{"compound": "SrSm2BeO5", "space_group": "P2221", "method": "r²SCAN, harmonic, at constant volume", "molar heat capacity at constant volume at 298 K (harmonic, r²SCAN) [J/(mol K)]": 175.5}
{"compound": "LaSeBrO4", "space_group": "C2/m", "method": "a learned potential, harmonic, at constant volume, on a structure that the potential relaxed and DFT didn't", "constant-volume heat capacity CV at 298 K (MLIP, harmonic approximation) [J/(mol K)]": 135.1}
{"compound": "NaMgAs", "space_group": "P4/nmm", "method": "PET-OMAD-S (machine-learned potential)", "orientation-averaged linear thermal expansion coefficient αL(300 K) [ppm/°C]": 31.28, "overall Grueneisen parameter (T = 300 K)": 1.803, "heat capacity at 300 K under constant pressure [J/(mol K)]": 74.01, "S at 298.15 K [J/(mol K)]": 104.16}
{"compound": "Bi4Re2O13", "space_group": "Pc", "method": "a learned potential, harmonic, on a structure that the potential relaxed and DFT didn't", "upper edge divided by lower edge of the lowest-frequency gap in the phonon spectrum computed with a machine-learning force field (1 without a gap)": 1.05, "MLIP zero-point energy E_ZPE [meV per atom]": 61.9, "vibrational entropy at 298 K from a machine-learning potential [J/(mol K)]": 532}
{"compound": "Rb2K3LaCl8", "space_group": "R-3m", "method": "PET-MAD, harmonic, at constant volume, on a structure that the potential relaxed and DFT didn't", "constant-volume heat capacity CV at 298 K (MLIP, harmonic approximation) [J/(mol K)]": 339}
{"compound": "Y3ScSb4", "space_group": "Pm-3m", "method": "DFT (PBEsol)", "orientation-averaged linear thermal expansion coefficient αL(300 K) [ppm/°C]": 10.79, "overall Grueneisen parameter (T = 300 K)": 1.479, "heat capacity at 300 K under constant pressure [J/(mol K)]": 195.04, "S at 298.15 K [J/(mol K)]": 306.48}
{"compound": "Ga2AlAs3", "space_group": "I-4m2", "method": "PET-OMAD-S (machine-learned potential)", "lowest optical-branch frequency at the BZ center (negative for an imaginary mode) [cm-1]": 69.83, "orientation-averaged linear thermal expansion coefficient αL(300 K) [ppm/°C]": 5.448, "overall Grueneisen parameter (T = 300 K)": 0.632, "heat capacity at 300 K under constant pressure [J/(mol K)]": 138.18, "S at 298.15 K [J/(mol K)]": 192.00}
{"compound": "Nd3Gd(BO3)4", "space_group": "Pm", "method": "r²SCAN, quasi-harmonic to first order, at constant pressure, with the electrons' part, if any", "constant-pressure heat capacity Cp at 300 K computed with the r2SCAN functional [J/(mol K)]": 340}
{"compound": "Cs2Sr2BiAs", "space_group": "P4mm", "method": "r²SCAN+rVV10, harmonic", "upper-to-lower edge frequency ratio of the lowest phonon band gap (r2SCAN, 1 if no gap)": 1, "r2SCAN-calculated energy of zero-point motion [meV per atom]": 14.6, "r2SCAN vibrational entropy at 298 K [J/(mol K)]": 321.6}
{"compound": "Mo3Te4", "space_group": "R-3", "system": "element: Te", "method": "r²SCAN+rVV10, harmonic", "upper-to-lower edge frequency ratio of the lowest phonon band gap (r2SCAN, 1 if no gap)": 1.08, "r2SCAN-calculated energy of zero-point motion [meV per atom]": 27.7, "r2SCAN vibrational entropy at 298 K [J/(mol K)]": 259.0, "mean vibration frequency of tellurium atoms with the r²SCAN meta-GGA [cm-1]": 115, "Te-sublattice mean force constant at the r2SCAN level [N/m]": 118, "one-dimensional root-mean-square displacement of tellurium at 0 K from r2SCAN [Å]": 0.0381}
{"compound": "O3-LiCrO2", "method": "a learned potential, quasi-harmonic to first order, at constant pressure, on a structure that the potential relaxed and DFT didn't", "heat capacity at constant pressure at 300 K by a learned potential [J/(mol K)]": 74.8}
{"compound": "Th3P4-type La3Se4", "method": "PBEsol, quasi-harmonic to first order, at constant pressure, with the electrons' part, if any", "Cp at 300 K (PBEsol) [J/(mol K)]": 177.8}
{"compound": "Y3ZrC2H4", "space_group": "P-3m1", "method": "PBEsol, quasi-harmonic to first order, at constant pressure", "Cp at 300 K (PBEsol) [J/(mol K)]": 155}
{"compound": "TaMo3", "space_group": "Fm-3m", "method": "PET-OMAD-S (machine-learned potential)", "orientation-averaged linear thermal expansion coefficient αL(300 K) [ppm/°C]": 5.232, "overall Grueneisen parameter (T = 300 K)": 1.547, "heat capacity at 300 K under constant pressure [J/(mol K)]": 94.00, "S at 298.15 K [J/(mol K)]": 120.24}
{"compound": "CsRbPdC2", "space_group": "P3m1", "method": "PET-OMAD-S (machine-learned potential)", "orientation-averaged linear thermal expansion coefficient αL(300 K) [ppm/°C]": 19.53, "overall Grueneisen parameter (T = 300 K)": 1.087, "heat capacity at 300 K under constant pressure [J/(mol K)]": 108.15, "S at 298.15 K [J/(mol K)]": 186.45}
{"compound": "chalcopyrite CuAlSe2", "space_group": "I-42d", "method": "PET-OMAD-S (machine-learned potential)", "orientation-averaged linear thermal expansion coefficient αL(300 K) [ppm/°C]": 6.813, "overall Grueneisen parameter (T = 300 K)": 0.799, "heat capacity at 300 K under constant pressure [J/(mol K)]": 92.48, "S at 298.15 K [J/(mol K)]": 136.96}